{"compound": "monoclinic Rb3TlBi2Se6", "space_group": "C2/m, monoclinic", "method": "r2SCAN+rVV10", "mean Bader atomic volume of rubidium [Å3]": 28.5, "mean Bader atomic volume of thallium [Å3]": 22.0, "mean Bader atomic volume of bismuth [Å3]": 24.1, "mean Bader atomic volume of selenium [Å3]": 36.4}
{"compound": "monoclinic TiSn2S4Se2", "space_group": "Cm, monoclinic", "method": "PET-MAD-S 1.6+D3(BJ) (machine-learned potential)", "lowest zone-centre optic mode frequency (negative when imaginary) [1/cm]": 29.90}
{"compound": "Sr3CaAu6Sn4", "space_group": "R-3m", "method": "r²SCAN", "DOS at the Fermi level [per eV per atom]": 0.35}
{"compound": "monoclinic C9H9BrO3", "space_group": "P21, monoclinic", "method": "r2SCAN+rVV10", "average net Bader charge per C atom [e]": 0.28, "average net Bader charge per H atom [e]": 0.13, "average net Bader charge per O atom [e]": -1.22, "average net Bader charge per Br atom [e]": -0.08}
{"compound": "Ba2SrWO6", "space_group": "R-3", "method": "r2SCAN with HSE06 band edges", "remark": "only lower bounds", "p-type Fermi-level pinning energy relative to the valence band maximum [eV]": 1.87, "EC − EF at the n-type dopability limit [eV]": -0.13}
{"compound": "OsTe2Br12", "space_group": "C2/m", "method": "HSE12s", "largest local spin magnetic moment μ_spin [μB]": 1.508}
{"compound": "Ag4AuZn", "space_group": "Amm2", "method": "r²SCAN", "CIE L*": 95, "a* value": -2, "CIELAB b*": 9, "CIELAB chroma C*": 9}
{"compound": "amorphous Hf50Ta50 oxide", "method": "r2SCAN+rVV10", "remark": "a learned potential made the glass", "optical dielectric constant": 4.47, "static dielectric constant (electronic + ionic)": 19.9}
{"compound": "tetragonal V2IrSi2", "space_group": "P4/mbm, tetragonal", "method": "r²SCAN", "CIE L*": 77, "a* value": -1, "CIELAB b*": 3, "CIELAB chroma C*": 3}
{"compound": "Cs2GeF6", "space_group": "Fm-3m", "method": "r²SCAN", "shear modulus [GPa]": 6.9, "Young's modulus of elasticity [GPa]": 18.4, "Poisson ratio": 0.34, "density [g/cm^3]": 4.15, "B [GPa]": 18.6, "universal anisotropy index A^U": 0.02, "experimental value": "density = 4.1 g/cm³ (298 K)"}
{"compound": "Al4GeO8", "space_group": "C2/m", "system": "holes", "method": "HSE06+SOC", "remark": "The holes are so heavy that they may hop rather than move in bands, which the calculation assumes", "peak thermoelectric power factor per relaxation time at room temperature [×10¹⁰ W/(m K² s)]": 8.7, "peak thermoelectric power factor per relaxation time at 600 K [×10¹⁰ W/(m K² s)]": 13, "peak thermoelectric power factor per relaxation time at 900 K [×10¹⁰ W/(m K² s)]": 17}
{"compound": "orthorhombic Li2Ti3Pd2AuAl3", "space_group": "Imm2, orthorhombic", "method": "B3LYP", "remark": "without LO-TO splitting", "highest optical phonon frequency at Γ [1/cm]": 433}
{"compound": "trigonal KNaSnF6", "space_group": "P312, trigonal", "method": "HSE06", "lowest zone-centre optic mode frequency (negative when imaginary) [1/cm]": 72.85}
{"compound": "MgFeTi(PO4)3", "space_group": "R3c", "method": "r2SCAN+U", "hull distance [meV atom⁻¹]": 3, "density [g/cm^3]": 3.17}
{"compound": "monoclinic Mo2Cr4Ga3C3", "space_group": "C2/c, monoclinic", "method": "r²SCAN", "maximum integrated spin magnetization within an atomic sphere [μB]": 1.63, "energy by which the best altermagnetic configuration is favored over the best non-altermagnetic one [meV per magnetic atom]": -2.3}
{"compound": "orthorhombic Bi2I4O13", "space_group": "P212121, orthorhombic", "method": "PBE0", "enthalpy of formation [eV atom⁻¹]": -0.48}
{"compound": "AgAl3As2Te2", "space_group": "P-4m2", "system": "holes", "method": "HSE06+SOC", "S (600 K, doping 1e+18 cm⁻³) [uV/K]": 713, "S (600 K, doping 1e+19 cm⁻³) [uV/K]": 514, "S (600 K, doping 1e+20 cm⁻³) [uV/K]": 317, "S (600 K, doping 1e+21 cm⁻³) [uV/K]": 117}
{"compound": "Ba2Ir2ZnSn3", "space_group": "Cm", "method": "r²SCAN", "plasma frequency [eV]": 2.95, "RMS Fermi velocity [×10⁵ m/s]": 4.53, "figure of merit ρ0λ [×10⁻¹⁶ Ω m²]": 27.0, "lowest plasma frequency ωp [eV]": 2.01, "plasma frequency along the direction where it is highest [eV]": 3.75, "product of bulk resistivity and mean free path (ρ0λ) along the optimal axis [×10⁻¹⁶ Ω m²]": 17.6}
{"compound": "CaMgCu", "space_group": "Cmcm", "method": "r²SCAN", "ε′(633 nm)": -14, "imaginary part of the dielectric function at 633 nm": 9.3}
{"compound": "orthorhombic C2A", "space_group": "Ima2, orthorhombic", "system": "missing Ca atom", "method": "HSE06", "ZPL of the conduction-band-to-defect transition (initial charge state -1) [eV]": 4.55, "relaxation energy for electron capture in charge state -1 [eV]": 1.22, "⟨ħω⟩ (e⁻ capture, initial q = -1) [meV]": 68, "lower bound on the HR factor for electron capture at charge -1": 18.0, "classical ΔEb for nonradiative electron capture at charge -1 [eV]": 2.29, "emission peak energy for radiative electron capture in charge state -1 [eV]": 3.34}
{"compound": "monoclinic Ba5Co4MnO14", "space_group": "P21, monoclinic", "method": "r2SCAN+U shifted to the HSE06 gap", "refractive index at 589 nm nearly normal to the bc plane": 2.43, "index of refraction along b at a wavelength of 589 nm": 2.56, "refractive index at 589 nm at 9° to the c axis": 2.63}
{"compound": "SiBiP", "space_group": "Cc", "method": "r2SCAN+rVV10", "principal EFG component Vzz at the Si site [×10²¹ V/m²]": -0.53, "silicon electric field gradient (EFG) asymmetry parameter": 0.57, "principal EFG component Vzz at the Bi site [×10²¹ V/m²]": -30.6, "bismuth electric field gradient (EFG) asymmetry parameter": 0.09, "size of the Bi NMR quadrupolar coupling CQ [MHz]": 312, "position of the highest-frequency peak in the bismuth NQR spectrum [MHz]": 52.0}
{"compound": "monoclinic Bi2AuSe2", "space_group": "P21/m, monoclinic", "method": "r2SCAN+rVV10", "imaginary dielectric function ε2 (interband only) at 0.5 eV": 13, "imaginary dielectric function ε2 (interband only) at 0.75 eV": 8.9, "imaginary dielectric function ε2 (interband only) at 1 eV": 11, "imaginary dielectric function ε2 (interband only) at 1.25 eV": 17, "imaginary dielectric function ε2 (interband only) at 1.5 eV": 28, "imaginary dielectric function ε2 (interband only) at 2 eV": 23}
{"compound": "NaMgAs", "space_group": "R-3m", "method": "HSE06", "computed direct gap Eg,dir [eV]": 1.810}
{"compound": "(010)-oriented monoclinic InGa3N3As surface", "space_group": "Cm, monoclinic", "system": "film 5.2 angstroms in thickness", "method": "HISS", "computed direct gap Eg,dir [eV]": 1.781}
{"compound": "rhombohedral potassium cyanide", "space_group": "R3m, rhombohedral", "method": "r2SCAN+SOC", "r2SCAN-calculated gap including spin-orbit effects [eV]": 5.50}
{"compound": "monoclinic Na3Nd2ErTe6", "space_group": "C2/m, monoclinic", "method": "r2SCAN+rVV10 shifted to the HSE06 gap", "remark": "4f levels left out", "computed optical absorption onset relative to Eg [eV]": 0.99, "direct-transition absorption onset at α = 10 × 10⁴ cm⁻¹ [eV]": 2.81, "α_dir(589 nm) [per μm]": 0.00, "theoretical maximum power conversion efficiency of a 0.5 μm thick solar cell from direct absorption [%]": 5.7}
{"compound": "cubic ScPdPtGa", "space_group": "F-43m, cubic", "method": "r²SCAN", "DOS at the Fermi level [per eV per atom]": 0.45}
{"compound": "HfCuCd", "space_group": "P4/nmm", "method": "r²SCAN", "out-of-plane (c-axis) ρλ product [10⁻¹⁶ Ω m²]": 19.80}
{"compound": "WCo5", "space_group": "P-62m", "method": "r²SCAN", "ε′(633 nm)": 5.6, "imaginary part of the dielectric function at 633 nm": 31}
{"compound": "hexagonal Ca4OCl6", "space_group": "P63mc, hexagonal", "method": "r²SCAN", "highest infrared-active longitudinal optical mode frequency [1/cm]": 476}
{"compound": "CNGS (Ca3Ga3Si2NbO14)", "method": "PBEsol", "volume per atom [Å^3/atom]": 12.2}